DFT results

* Zn3S2Te (I-4m2), +3.6% biaxial strain in the (001) plane: LDA strain-induced change in total energy 14.09 meV/atom, average in-plane stress (σ_xx + σ_yy)/2 (tensile > 0) 2.932 GPa